Computed values

| formula | symmetry | theory | remark | result |
|---|---|---|---|---|
| WPI | P-6m2 | PBE+D3(BJ) | - | cell volume V 118.1 Å³; number of formula units Z 2; volume per atom 19.69 Å³ |
| tetragonal Ba2RuSnO6 (barium ruthenium tin oxide) | P4/mmm | PBE | doubtful | cell volume V 140.2 Å³; number of atoms in the cell 10 |
| tetragonal InY2AlN4 (indium yttrium aluminum nitride) | I-4 | HSE06 | - | cell volume V (16 atoms) 243.1 Å³ |
| Co2Ni8Zn | C2/m | PBEsol | - | cell volume V 232.6 Å³; number of formula units Z 2 |